Computed values

Sr4Cu3Mn2O4S4 (space group Ibam) was studied in DFT (r2SCAN), where its rigidity modulus equals 56 GPa and its Young's modulus (Y) equals 139 GPa.
As<sub>16</sub>S<sub>84</sub> glass was studied in r2SCAN+rVV10 (remark: a learned potential made the glass), where its harmonic heat capacity at 500 K equals 0.610 kJ/(kg K) and its harmonic heat capacity at 600 K equals 0.619 kJ/(kg K).
orthorhombic CrVF<sub>7</sub> (space group C222<sub>1</sub>) was studied in r2SCAN+U+rVV10, where its site magnetic moment (max.) equals 2.39 μB, its spontaneous magnetization equals 0.00 T and its energy advantage of parallel spin alignment over the best alternative arrangement equals -8 meV per magnetic atom.
tetragonal XeF<sub>2</sub> (101) covered by tetragonal MgF<sub>2</sub> (110), coincidence cell 3 was studied in r2SCAN+rVV10, where its ideal work of separation (W<sub>sep</sub>) equals 0.400 J/m^2, its shortest nearest-neighbor distance across the interface equals 2.06 Å and its interface dipole (ID) equals 0.974 eV.
Within DFT (r2SCAN), cubic Sr<sub>2</sub>RuTaO<sub>6</sub> (space group Fm-3m) is found to have an elastic tensor component C<sub>11</sub> of 334 GPa, an elastic tensor component C<sub>12</sub> of 121 GPa and an elastic tensor component C<sub>44</sub> of 64.5 GPa.
monoclinic W<sub>2</sub>Nb<sub>2</sub>Si<sub>3</sub>Ge (space group Pm) was studied in hybrid DFT (HSE06), where its electronic DOS in a window of about ±0.2 eV centered on the Fermi energy equals 0.357 states/eV per atom.
Within DFT (LDA), MgVGe (space group P4/nmm) is found to have an atomic volume of 15.9 A^3/atom.
Within DFT (r2SCAN), hexagonal Sc<sub>2</sub>NS (space group P6<sub>3</sub>/mmc) is found to have a rigidity modulus of 109 GPa, a Young's modulus (Y) of 262 GPa, a Poisson's ratio of 0.21, a ρ<sub>calc</sub> of 3.93 g/cm³, a B of 149 GPa and an elastic anisotropy (universal index) of 0.02.
antiperovskite MgCo3C (space group Pm-3m) was studied in DFT (r2SCAN), where its optical absorption per unit volume of a small spherical particle in water between 400 and 700 nm equals 19 μm²/μm³ and its optical absorption per unit volume of a small spherical particle in water between 700 and 1350 nm equals 4.3 μm²/μm³.
La6Pt5 (space group C2/m) was studied in DFT (r2SCAN), where its spectral position of the reflectivity minimum equals 450 nm and its reflectance at the dip equals 22 %.
monoclinic CaTi<sub>2</sub>O<sub>5</sub> (space group C2) was studied in DFT (r2SCAN), where its energy above hull (E<sub>hull</sub>) equals 44 meV/atom, its cohesive energy E<sub>c</sub> equals 6.57 eV atom⁻¹ and its ρ<sub>calc</sub> equals 3.77 g/cm³.
orthorhombic Gd<sub>2</sub>Ni<sub>2</sub>Sn (space group Cmmm) was studied in DFT (r2SCAN), where its density of electronic states at ε<sub>F</sub> equals 0.67 per eV per atom.
triclinic C<sub>9</sub>H<sub>8</sub>BrNO<sub>2</sub> (space group P-1) was studied in hybrid DFT (HSE06), where its computed minimum direct band gap equals 2.77 eV and its computed band gap including spin-orbit coupling equals 2.68 eV.
Within DFT (r2SCAN), tetragonal NdFeSi (space group P4/nmm) is found to have a formation energy of -0.49 eV atom⁻¹.
Within DFT-PBEsol, orthorhombic V<sub>2</sub>Fe<sub>3</sub>Pt<sub>3</sub> (space group C222) (remark: doubtful) is found to have a mean interatomic distance between iron and its 12 nearest neighbouring atoms of 2.631 Å.
Within DFT (r2SCAN), orthorhombic Ag<sub>3</sub>Bi (space group Pmmn) (remark: metallic, and in good metals electrons carry most of the heat) is found to have a Pugh ratio (K/G) of 4.69, a longitudinal elastic wave velocity (v<sub>l</sub>) of 3.00 km/s, a v<sub>t</sub> of 1.22 km/s, a Debye velocity of 1.38 km/s, a Debye temperature of 150 K and a minimum lattice thermal conductivity of 0.40 W/(m K).